First-principles data

Task: estimate the PET-MAD-S 1.6 (machine-learned potential) result for YGeTe (P4/nmm).
Answer: minimum optical phonon frequency ω_min at the Γ point (imaginary modes negative) 60.75 cm^-1

Q: What does r2SCAN+U shifted to the HSE06 gap give for GaVF6 (R-3)?
A: The lowest photon energy with direct absorption coefficient α_dir ≥ 1 μm⁻¹ is 3.81 eV, the calculated absorption edge offset above E_g is 0.07 eV, the lowest photon energy with direct absorption coefficient α_dir ≥ 10 μm⁻¹ is 7.17 eV, the direct-transition absorption coefficient α(589 nm) is 0.00 per μm and the ideal solar cell efficiency for a 0.5 μm thick absorber with direct absorption only is 0.1 %.

Q: What does r2SCAN give for CaMg2Se3 (Immm)?
A: The ω_max is 309 cm^-1, the maximum longitudinal phonon frequency at the Gamma point is 304 cm^-1, the centroid of the phonon DOS is 158 cm^-1, the Debye temperature θ_D from the average phonon frequency is 302 K, the maximum phonon gap is 0 cm^-1 and the zero-point energy (ZPE) is 29.3 meV atom⁻¹.

Task: estimate the r2SCAN+D4 result for osbornite (TiN).
Answer: total magnetic moment per atom 0.00 Bohr magnetons per atom

Q: What does HISS give for a P_Se center in NaYSSe (R3m) (1/7 substitution) (remark: doubtful: the run may have ended in a false, metastable or unconverged electronic or spin state)?
A: The calculated widest band gap in the vicinity of the Fermi level is 2.328 eV, the calculated E_gap (HOMO-LUMO) is 0.000 eV and the maximum site-projected spin moment is 0.559 μB.

Task: estimate the HSE06 result for the Y_Zr–Sc_Hf pair in ordered Hf0.5Zr0.5O2 (Pc) (long-range-ordered alloy) (remark: shallow levels aren't counted).
Answer: lowest stable net charge -2 e

Q: What does r2SCAN give for NbVCr (Imma)?
A: The G is 82.5 GPa, the Young's modulus E is 218 GPa, the Poisson's ratio ν is 0.32, the calculated density is 7.51 g/cc, the inverse volume compressibility is 200 GPa and the universal anisotropy index A^U is 0.06.

Q: What does r2SCAN give for La2NpS5 (Pnma)?
A: The average QTAIM charge of La is 1.93 e, the average QTAIM charge of Np is 2.06 e and the average QTAIM charge of S is -1.19 e.

Q: What does MACE-MPA-0 (machine-learned potential) give for CoIn2(101) surface (I4/mcm) (film thickness 10.5 Å) (remark: doubtful: the cells may differ in a second way, such as a distortion that only some of them made, so their differences needn't come from the stated change)?
A: The surface energy is 0.89 J m⁻².

Task: estimate the r2SCAN with HSE06 band edges result for a Pd_Sn center in tetragonal rutile SnO2 (growth conditions giving the lowest defect formation energy) (remark: further charges may be stable).
Answer: formation energy at the VBM for charge state +1 0.41 eV, formation energy at the VBM for charge state 0 1.15 eV and formation energy at the VBM for charge state -1 4.25 eV

Task: estimate the r2SCAN result for Pd2AuF8 (C2/m).
Answer: G 15.9 GPa, Young's modulus E 42.3 GPa, Poisson's ratio ν 0.33, calculated density 5.93 g/cc, inverse volume compressibility 37.8 GPa and universal anisotropy index A^U 4.2

Task: estimate the r2SCAN result for HfTi2Ru3 (P4/mmm).
Answer: electronic density of states at the Fermi level N(E_F) 0.22 per eV per atom